First-principles data

the barium yttrium gallium telluride BaY4Ga2Te4 (P6_3/mmc) was studied in r2SCAN, where its spectral bandwidth of optical hyperbolicity equals 0.00 eV, its chroma equals 4, its CIE L* equals 61, its CIELAB a* equals 2, its b* color value (+ yellow, − blue) equals 4 and its minimum plasma frequency over polarization directions equals 1.89 eV.
Within r2SCAN, the hafnium molybdenum nitride Hf4MoN4 (I4/m) is found to have a spectral bandwidth of optical hyperbolicity of 0.00 eV, a chroma of 4, a CIE L* of 80, a CIELAB a* of -2, a b* color value (+ yellow, − blue) of 4 and a minimum plasma frequency over polarization directions of 1.80 eV.